Simulation summary

PET-OMat-S (machine-learned potential) predicts that orthorhombic Sc6Co3In2Ga (space group Cmmm) has a volume of the unit cell of 439.9 Å³ and a number of formula units Z of 2.
vdW-DF-cx predicts that orthorhombic Ca3SSe2 (space group Immm) has a unit cell volume (12 atoms) of 296.9 Å³.
rVV10 gives TiMn2 Laves phase a volume of the conventional unit cell of 153.2 Å³ and a number of formula units Z of 4.
DFT-r2SCAN predicts that tetragonal MgNiPd6 (space group P4/mmm) has a cell volume V of 116.9 Å³ and a number of atoms in the cell of 8.